{"compound": "CaIn2Si2O8", "space_group": "P21/c", "method": "DFT-r2SCAN", "In 5s electron count per atom (filled states)": 0.5, "indium 5s band centre (filled states only, valence band top at zero) [eV]": -5.00, "In 5p electron count per atom (filled states)": 0.7, "indium 5p band centre (filled states only, valence band top at zero) [eV]": -3.11, "Si 3p electron count per atom (filled states)": 0.9, "silicon 3p band centre (filled states only, valence band top at zero) [eV]": -3.48}
{"compound": "MgSc2Te4", "space_group": "Fd-3m", "method": "DFT-r2SCAN", "κ_lat along the a axis at 300 K from the phonon Boltzmann equation in r2SCAN [W/mK]": 4.05, "κ_lat,b (300 K, BTE, r2SCAN) [W/mK]": 4.05, "phonon thermal conductivity along the c axis at 300 K from r2SCAN Boltzmann transport calculations [W/mK]": 4.05, "Λ50 at 300 K (phonon BTE, r2SCAN) [nm]": 92.9, "isotopically pure average lattice thermal conductivity at 300 K (r2SCAN, BTE) [W/mK]": 4.13, "fractional four-phonon contribution to the inverse lifetime of heat-carrying phonons at 300 K from Boltzmann transport theory at the r2SCAN level [%]": 11.5}
{"compound": "Co₂Sn₃Te₃", "space_group": "R3̄, No. 148", "system": "(101̄1) surface, top layer a half layer of Sn₂Te₂, then SnTe₂, from the bulk band edges", "method": "DFT-r2SCAN", "surface ionization potential [eV]": 4.90}
{"compound": "V₇Se₁₂", "space_group": "C2/m, No. 12", "method": "DFT-HSE06", "calculated energy gap [eV]": 0.00}
{"compound": "Sr₃SnSe₄", "space_group": "Pmm2, No. 25", "method": "r2SCAN+rVV10", "formation energy per atom [eV/atom]": -1.89}
{"compound": "ZrTi₂ZnN", "space_group": "P4/mmm, No. 123", "method": "DFT-r2SCAN", "plasma frequency [eV]": 3.02, "rms Fermi velocity ⟨v_F²⟩^(1/2) [×10⁵ m/s]": 3.35, "product of resistivity and mean free path [×10⁻¹⁶ Ω m²]": 19.6, "minimum unscreened plasma frequency [eV]": 2.95, "highest plasma frequency ωp in any direction [eV]": 3.14, "ρ × λ (best axis) [×10⁻¹⁶ Ω m²]": 19.0}
{"compound": "BaSrFe₄P₄", "space_group": "Cmmm, No. 65", "method": "DFT-PBEsol", "mean bond length at the Sr site for 22-fold coordination [Å]": 3.489}
{"compound": "a-Al₀.₃₆Si₀.₃₄Y₀.₃O₁.₄₀₉N₀.₁₇₄", "method": "r2SCAN+rVV10", "remark": "a learned potential made the glass", "mass density [g cm⁻³]": 3.559, "elastic modulus (E) [GPa]": 108.466, "average cation coordination": 4.870, "average bond length [Å]": 1.972, "formation energy per atom (E_form) [eV/atom]": -3.094}
{"compound": "TiZn7", "space_group": "Fm-3m", "method": "WC", "N(E) within ~0.2 eV of EF [states/eV per atom]": 0.687}
{"compound": "SrRhCd", "space_group": "P21/c", "method": "DFT-r2SCAN", "bulk modulus B0 [GPa]": 59}
{"compound": "Li₃Ce₂ZrSe₆", "space_group": "C2/m, No. 12", "method": "DFT-r2SCAN", "Ce 5d electron count per atom (filled states)": 1.8, "Ce 4f electron count per atom (filled states)": 1.3, "cerium 4f band centre (filled states only, valence band top at zero) [eV]": -0.55, "Zr 4d electron count per atom (filled states)": 2.7, "Se 4p electron count per atom (filled states)": 4.8, "selenium 4p band centre (filled states only, valence band top at zero) [eV]": -3.51}
{"compound": "SrAl₂Ge₂O₈", "space_group": "P3̄, No. 147", "method": "HSE06+BSE", "EB of the lowest-lying direct exciton [eV]": 1.165, "lowest bright exciton energy [eV]": 4.669, "BSE refractive index at 589 nm": 1.688}
{"compound": "CsLuCdTe3", "space_group": "Cmcm", "system": "(021) surface, ending in half a plane of Lu over Te, from the bulk band edges", "method": "DFT-HSE06", "CBM depth below vacuum [eV]": 2.09}
{"compound": "Zr2Al", "space_group": "I4/mcm", "system": "on the lattice of Zr2Si", "method": "PET-OMat-S (machine-learned potential)", "wavenumber of the lowest-lying optical phonon at the Brillouin zone centre (negative if imaginary) [cm-1]": 82.90}
{"compound": "Dy3Si2O6Cl5", "space_group": "C2/m", "method": "r2SCAN shifted to the HSE06 gap", "static index of refraction (electronic only)": 1.73, "electronic part of the relative permittivity (εel)": 3.00, "refractive index at 589 nm": 1.75, "optical anisotropy Δn in the long-wavelength limit": 0.047, "Δn at 589 nm": 0.052, "νd": 47}
{"compound": "AgAlCr₄S₈", "space_group": "F4̄3m, No. 216", "method": "DFT-r2SCAN", "Al–S nearest-neighbor distance [Å]": 2.30, "Cr–S nearest-neighbor distance [Å]": 2.35, "Ag–S nearest-neighbor distance [Å]": 2.43}
{"compound": "CaCu5-type YCu₅", "space_group": "P6/mmm, No. 191", "method": "DFT-r2SCAN", "modulus of rigidity (G) [GPa]": 47.4, "elastic modulus (E) [GPa]": 126, "Poisson's ratio σ": 0.33, "ρ [g cm⁻³]": 7.74, "bulk modulus B [GPa]": 123, "universal anisotropy": 0.06}
{"compound": "Li₂TaBiO₆", "space_group": "R3, No. 146", "system": "+1% biaxial strain in the (0001) plane", "method": "DFT-HSE06", "calculated energy gap [eV]": 3.02}
{"compound": "Ho₂Cu₂O₂SeS", "space_group": "P4mm, No. 99", "method": "DFT-r2SCAN", "remark": "4f levels left out", "calculated energy gap [eV]": 1.80}
{"compound": "Cs₂AgLuBr₆", "space_group": "Fm3̄m, No. 225", "method": "r2SCAN+rVV10", "highest zero-field quadrupole resonance frequency of the Br nuclei [MHz]": 56.0}
{"compound": "Cu₂HgSnS₄", "space_group": "I4̄2m, No. 121", "system": "As in dilute solid solution", "method": "DFT-r2SCAN", "remark": "it replaces S; with a chemical potential of -0.48 eV for the replaced atom", "solution enthalpy referenced to the pure solute element [eV]": 0.63}
{"compound": "Sr₂P₂S₆", "space_group": "P2₁/c, No. 14", "system": "V_S, site 4e at 0.36 0.5 0.26", "method": "DFT-HSE06", "charge-state transition level (2+/+) referenced to the VBM [eV]": 0.31, "charge-state transition level (2+/+) under the CBM [eV]": 3.96, "charge-state transition level (+/0) referenced to the VBM [eV]": 0.70, "charge-state transition level (+/0) under the CBM [eV]": 3.58}
{"compound": "C₆H₆Li₂O₆", "space_group": "C2/m, No. 12", "method": "r2SCAN+rVV10", "electron density-of-states effective mass [m0]": 5.8, "conduction band effective density of states Nc at 300 K [cm⁻³]": 3.5e+20, "E_CB2 − E_CB1 [eV]": 0.19, "effective mass of holes [m0]": 13, "hole density-of-states effective mass [m0]": 12, "valence band effective density of states Nv at 300 K [cm⁻³]": 1e+21}
{"compound": "Li₂CdPuCl₈", "space_group": "P2/m, No. 10", "method": "r2SCAN+rVV10", "E_above_hull [meV per atom]": 46, "cohesive energy Ec [eV/atom]": 3.48, "ρ [g cm⁻³]": 3.79, "formation energy with SOC [eV/atom]": -1.927}